Computed values

B2ClBr5 (space group Pm) was studied in PET-MAD-S 1.6+D3(BJ) (machine-learned potential), where its conventional cell volume equals 234.3 Å³ and its number of formula units Z equals 1.
Within r²SCAN, Ga2MgO4 (space group Cmce, no. 64) is found to have a conventional cell volume of 304.5 Å³ and a number of atoms in the cell of 28.